First-principles data

Calculations on Al2Au2Tb [P4/nmm] with r2SCAN meta-GGA (remark: 4f levels left out) yield an energy above hull of 0.0 meV/atom, a states at Fermi level of 0.40 per eV per atom, an unenhanced Sommerfeld coefficient of 4.75 mJ/(mol K²), a density of 10.35 g/cm³ and a formation energy with spin-orbit coupling of -0.796 eV/atom.